crystal & space group & theory & volume [Å³ per atom] \\
\hline
monoclinic ordered SnSe0.5Te0.5 & No. 8 & r2SCAN+rVV10 & 30.0 \\